Simulation summary

| crystal | space group | method | result |
|---|---|---|---|
| ErV2Fe10 | Immm | PBE | unit cell volume (26 atoms) 332.5 Å³ |
| IrCu2Ti | F-43m | PBEsol | conventional cell volume (16 atoms) 211.6 Å³; volume per atom 13.23 Å³ |
| Pb2V2O5(SeO3)2 | P-1 | r2SCAN0 | unit-cell volume (34 atoms) 474.6 Å³ |
| ScAl4N5 | Immm | r²SCAN | cell volume 178.6 Å³; number of formula units Z 2; volume per atom 8.932 Å³ |
| FrAmTe4 | P4/nbm | r2SCAN+rVV10 | cell volume (12 atoms) 462.5 Å³; volume per atom 38.54 Å³ |
| V4GeSiC2 | P-6m2 | r²SCAN | cell volume V 91.60 Å³; number of formula units Z 1 |
| Ta3C2 | R-3m | r²SCAN | volume of the unit cell (hexagonal axes) 190.8 Å³; number of atoms in the cell 15 |
| Sc3Ni4Zn2 | C2/m | r²SCAN | cell volume 263.5 Å³; number of atoms in the cell 18; volume per atom 14.64 Å³ |
| Pr3HfSb5 | P6_3/mcm | r2SCAN+rVV10 | cell volume V (18 atoms) 497.7 Å³ |
| TaAlIr3 | Cmcm | r²SCAN | volume of the conventional unit cell (Z = 4) 298.3 Å³ |
| Ga7InP8 | P3m1 | PBEsol | unit cell volume (16 atoms) 331.2 Å³ |
| palmierite-type K2PbMo2O8 | - | r²SCAN | unit-cell volume (hexagonal axes) 650.0 Å³; number of atoms in the cell 39 |
| GaB4P4Sb | I-4 | r²SCAN | cell volume (20 atoms) 285.1 Å³ |
| Mg4SnSiO8 | F-43m | PBEsol | unit cell volume 585.3 Å³; number of atoms in the cell 56 |
| RuIrGa2 | P4/mmm | AM05 | unit cell volume 53.81 Å³; number of atoms in the cell 4 |
| Th2Mo2O7 | Fd-3m | r2SCAN+U | volume of the conventional unit cell 1206 Å³; number of formula units Z 8 |